r2SCAN run on La2BaO4 [P21/m], (10-1) facet finished: surface ionization energy = 3.57 eV
r2SCAN run on Cu2SiO3 [Imm2], (051) surface, ending in half a plane of O over Cu, from the bulk band edges finished: surface ionization energy = 6.13 eV
vdW-DF2 run on Pb5SSe2Te2 [Immm], (001) surface, 11.0 Å film finished: surface ionization energy = 4.66 eV
r2SCAN+rVV10 run on AgCsTe3 [C2/c], (010) facet finished: surface ionization energy = 3.93 eV
HSE06 run on α-zinc silicate, (10-11) facet, top layer O (out of 3 O), then Zn, Si, O, Zn (out of ZnO) and 2 O, from the bulk band edges finished: surface ionization energy = 8.78 eV
HSE06 run on α-strontium metasilicate [C2/c], (11-1) facet, top layer a half layer of O, then SiO, a half layer of O and Sr, from the bulk band edges finished: surface ionization energy = 7.92 eV
HSE06 run on CaLiSb [Pnma], (100) facet, top layer Ca, then Li, from the bulk band edges finished: surface ionization energy = 2.12 eV
r2SCAN+rVV10 run on chalcopyrite lithium indium telluride, (110) facet finished: surface ionization energy = 5.85 eV